compound & space group & case & method & result \\
\hline
ZrSeS2 & P21/m & - & r2SCAN+rVV10 & C$_{v}$(50 K) 21.2 J/(mol K); C$_{v}$(100 K) 53.6 J/(mol K); C$_{v}$(200 K) 81.2 J/(mol K); C$_{v}$(298 K) 90.0 J/(mol K); C$_{v}$(600 K) 97.2 J/(mol K); C$_{v}$(1000 K) 98.8 J/(mol K) \\
cubic FeIn & Pm-3m & - & PBEsol+DMFT & electronic specific heat coefficient 49.16 mJ/(mol K²) \\
orthorhombic K$_{2}$CuTaSe$_{4}$ & Fddd & - & r2SCAN+rVV10 & C$_{v}$(50 K) 92.0 J/(mol K); C$_{v}$(100 K) 148.0 J/(mol K); C$_{v}$(200 K) 182.4 J/(mol K); C$_{v}$(298 K) 191.2 J/(mol K); C$_{v}$(600 K) 197.6 J/(mol K); C$_{v}$(1000 K) 198.4 J/(mol K) \\
orthorhombic KMnBr$_{3}$ & Pnma & - & r2SCAN+U+rVV10, quasi-harmonic to first order, at constant pressure, with the electrons' part, if any & r2SCAN+U isobaric heat capacity at room temperature 126.0 J/(mol K) \\
Ta4Mo & I4/m & (100) surface, 7.3 Å film & PBEsol+DMFT & electronic specific heat coefficient 11.795 mJ/(mol K²) \\
monoclinic AuSbO$_{4}$ & C2/c & - & PBEsol & frequency of the lowest Γ-point optical mode (negative values denote imaginary frequencies) 88.29 1/cm; ⟨ε$_{∞}$⟩ 4.743; Grüneisen parameter at room temperature 0.332; heat capacity C$_{p}$ at room temperature 112.32 J/(mol K); entropy at 298.15 K 124.74 J/(mol K); orientationally averaged refractive index in the long-wavelength limit 2.178 \\
cubic TiFeCoAl & F-43m & - & r2SCAN & phonon entropy S$_{ph}$(50 K) 1.6 J/(mol K); phonon entropy S$_{ph}$(100 K) 13.2 J/(mol K); phonon entropy S$_{ph}$(200 K) 50.4 J/(mol K); phonon entropy S$_{ph}$(298 K) 82.0 J/(mol K); phonon entropy S$_{ph}$(600 K) 146.0 J/(mol K); phonon entropy S$_{ph}$(1000 K) 196.0 J/(mol K) \\
orthorhombic V$_{4}$BC$_{2}$ & Cmcm & - & r2SCAN & energy above the hull (EAH) 52 meV atom⁻¹; E$_{coh}$ 6.38 eV per atom; electronic density of states at the Fermi level N(E$_{F}$) 0.45 per eV per atom; Sommerfeld parameter γ from the bare DOS at E$_{F}$ 7.42 mJ/(mol K²); calculated density 5.76 g/cm^3 \\